DFT results

When In4Al3GaN2As6 (Cm) is calculated with r²SCAN, the volume of the unit cell is 695.2 Å³ and the number of formula units Z is 2.